DFT results

When CaO2(001) (I4/mmm) with a BaSiF6(11-20) (R-3m) overlayer is calculated with r2SCAN+rVV10 with HSE06 band edges, the valence offset (film less substrate) is -3.87 eV and the conduction offset (film less substrate) is 1.33 eV. We ran r2SCAN+rVV10 with HSE06 band edges on AlF3(10-14) (R-3c) with a Ca3SnO(110) (Pm-3m) overlayer and found that its valence offset (film less substrate) is 9.16 eV and its conduction offset (film less substrate) is -1.35 eV. When AgGaSe2(110) (I-42d) with a GeS(100) (Pnma) overlayer is calculated with r2SCAN+rVV10 with HSE06 band edges, the valence offset (film less substrate) is 0.582 eV and the conduction offset (film less substrate) is 0.882 eV. When Rb2S3(110) (Cmc2_1) with a BaTiSi3O9(0001) (P-6c2) overlayer is calculated with r2SCAN+rVV10 with HSE06 band edges, the valence offset (film less substrate) is -2.65 eV and the conduction offset (film less substrate) is 0.02 eV. We ran HSE06 hybrid DFT on AlGaAs2(112) (P-4m2) [zincblende (110)] with a ZnSnP2(110) (I-42d) overlayer, fit 3 (remark: not checked against measurements) and found that its valence offset (film less substrate) is -0.08 eV and its conduction offset (film less substrate) is -0.12 eV. When AgInS2(101) (I-42d) with a MgSiAs2(101) (I-42d) overlayer, fit 2 is calculated with HSE06 hybrid DFT (remark: this method missed its lab check), the valence offset (film less substrate) is -0.05 eV and the conduction offset (film less substrate) is 0.25 eV. We ran r2SCAN+rVV10 with HSE06 band edges on RuSi(100) (P2_13) with a CaIn2P2(0001) (P6_3/mmc) overlayer and found that its valence offset (film less substrate) is 0.26 eV and its conduction offset (film less substrate) is 0.71 eV. When TbNiSb(110) (F-43m) with a BP(110) (F-43m) overlayer is calculated with r2SCAN+rVV10 with HSE06 band edges (remark: 4f levels left out), the valence offset (film less substrate) is -0.29 eV and the conduction offset (film less substrate) is 1.22 eV. When R3m InSe(0001) on I41/a SrWO4(112) is calculated with r2SCAN+rVV10 with HSE06 band edges, the valence offset (film less substrate) is 2.58 eV and the conduction offset (film less substrate) is -2.24 eV. We ran r2SCAN+rVV10 with HSE06 band edges on GaSb(110) (F-43m) with an AgGaS2(101) (I-42d) overlayer and found that its valence offset (film less substrate) is -1.38 eV and its conduction offset (film less substrate) is 0.279 eV. We ran r2SCAN+rVV10 with HSE06 band edges on F-43m AlAs(110) on P-4m2 AlInP2(100) [zincblende (110)], fit 3 (remark: this method missed its lab check) and found that its valence offset (film less substrate) is 0.08 eV and its conduction offset (film less substrate) is -0.12 eV. When P21/m HfSe3(001) on P42/nmc ZrO2(100) is calculated with r2SCAN+rVV10 with HSE06 band edges, the valence offset (film less substrate) is 0.866 eV and the conduction offset (film less substrate) is -4.00 eV. When InP(100) (F-43m) with a ZnSnP2(100) (I-42d) overlayer, fit 2 is calculated with r2SCAN+rVV10 with dielectric-dependent hybrid r2SCAN band edges (remark: not checked against measurements), the valence offset (film less substrate) is 0.23 eV and the conduction offset (film less substrate) is 0.48 eV. When P-3m1 Mg3Sb2(10-11) on I-42m Cu2CdGeTe4(001) is calculated with r2SCAN+rVV10 with HSE06 band edges, the valence offset (film less substrate) is 0.465 eV and the conduction offset (film less substrate) is 0.458 eV. When CuCl(110) (F-43m) with a CuGaS2(110) (I-42d) overlayer is calculated with r2SCAN+rVV10 with dielectric-dependent hybrid r2SCAN band edges (remark: this method missed its lab check), the valence offset (film less substrate) is 0.40 eV and the conduction offset (film less substrate) is -0.36 eV. We ran r2SCAN+rVV10 with HSE06 band edges on In4Sn3O12(001) (P-1) with a BaMg2Sb2(0001) (P-3m1) overlayer and found that its valence offset (film less substrate) is 2.58 eV and its conduction offset (film less substrate) is 0.97 eV. When CuGaO2(01-12) (R-3m) with a LaCuO2(01-12) (R-3m) overlayer, fit 2 is calculated with r2SCAN+rVV10 with HSE06 band edges, the valence offset (film less substrate) is -0.567 eV and the conduction offset (film less substrate) is 0.809 eV. When Al2O3(100) (C2/m) with a LaSF(001) (P4/nmm) overlayer is calculated with r2SCAN+rVV10 with HSE06 band edges, the valence offset (film less substrate) is 0.60 eV and the conduction offset (film less substrate) is -3.68 eV. We ran r2SCAN+rVV10 with HSE06 band edges on MgSe2(100) (Pa-3) with a CaO(100) (Fm-3m) overlayer and found that its valence offset (film less substrate) is 0.77 eV and its conduction offset (film less substrate) is 3.41 eV. We ran r2SCAN+rVV10 with HSE06 band edges on MoO3(100) (Pnma) with a La2Zr2O7(110) (Fd-3m) overlayer and found that its valence offset (film less substrate) is 1.93 eV and its conduction offset (film less substrate) is 4.27 eV. We ran r2SCAN+rVV10 with HSE06 band edges on I41/a SrWO4(001) on C2/c Y2MoO6(100) and found that its valence offset (film less substrate) is -0.900 eV and its conduction offset (film less substrate) is 1.72 eV. When ZnO(10-10) (P6_3mc) with a RhF3(01-12) (R-3c) overlayer is calculated with r2SCAN+rVV10 with HSE06 band edges, the valence offset (film less substrate) is -0.413 eV and the conduction offset (film less substrate) is 0.268 eV. We ran r2SCAN+rVV10 with HSE06 band edges on P63mc CdS(10-10) on Fm-3m MgO(100) and found that its valence offset (film less substrate) is 0.673 eV and its conduction offset (film less substrate) is -3.83 eV. We ran r2SCAN+rVV10 with HSE06 band edges on CsAu(110) (Pm-3m) with an AlInN2(100) (Pmc2_1) [wurtzite (11-20)] overlayer and found that its valence offset (film less substrate) is -1.24 eV and its conduction offset (film less substrate) is 0.205 eV. When P-3m1 Ac2O3(0001) on I-42d SiO2(001) is calculated with r2SCAN+rVV10 with HSE06 band edges, the valence offset (film less substrate) is 2.99 eV and the conduction offset (film less substrate) is 0.0408 eV. When F-43m TiNiSn(100) on Fm-3m NiO(100) is calculated with r2SCAN+rVV10 with HSE06 band edges, the valence offset (film less substrate) is 1.11 eV and the conduction offset (film less substrate) is -2.93 eV. We ran r2SCAN+rVV10 with HSE06 band edges on Ge(111) (Fd-3m) with a Sr4As2O(001) (I4/mmm) overlayer and found that its valence offset (film less substrate) is -0.964 eV and its conduction offset (film less substrate) is 0.113 eV. When BaSnO3(100) (Pm-3m) with an InSe(0001) (P-6m2) overlayer is calculated with r2SCAN+rVV10 with HSE06 band edges, the valence offset (film less substrate) is 0.873 eV and the conduction offset (film less substrate) is -0.611 eV. We ran r2SCAN+rVV10 with HSE06 band edges on PbF2(110) (Fm-3m) with a Na2HgO2(001) (I4/mmm) overlayer, fit 2 and found that its valence offset (film less substrate) is 1.74 eV and its conduction offset (film less substrate) is -0.901 eV. When P42/mnm NiF2(110) on R-3m CuRhO2(10-14) is calculated with r2SCAN+rVV10 with HSE06 band edges, the valence offset (film less substrate) is -1.32 eV and the conduction offset (film less substrate) is 2.37 eV. We ran r2SCAN+rVV10 with HSE06 band edges on RbHoSe2(10-14) (R-3m) with a Mg2Si(110) (Fm-3m) overlayer (remark: 4f levels left out) and found that its valence offset (film less substrate) is 1.99 eV and its conduction offset (film less substrate) is -0.0331 eV. We ran r2SCAN+rVV10 with HSE06 band edges on Ia-3 Dy2O3(110) on Fm-3m ZrO2(110) (remark: 4f levels left out) and found that its valence offset (film less substrate) is -0.457 eV and its conduction offset (film less substrate) is 0.0395 eV.